## Co3VSe4 (R3m)
r2SCAN results
E(VB) − E(VB−1) in the spin channel of the valence-band maximum: 0.00 eV